Simulation summary

compound  space group  functional  remark  formation energy [eV per atom]
Ca3Pt3Zn  Cmcm, No. 63  r2SCAN  -  -0.95
Y4PtPSe2  P2/m  r2SCAN  -  -1.81
La2Pd3Sn5  Ibam, No. 72  r2SCAN  -  -0.79
YSc2Ag2  P4/mbm, No. 127  r2SCAN  -  -0.15
Ba2EuPuO6  P2_1/c, No. 14  r2SCAN  -  -3.18
Pb2CaNBi  P4/mmm  r2SCAN  -  -0.18
HfSHCl  R3m, No. 160  optB86b-vdW  doubtful: it includes the strain energy of another functional's geometry  -1.48
Ho3VO6  R-3, No. 148  r2SCAN  -  -3.62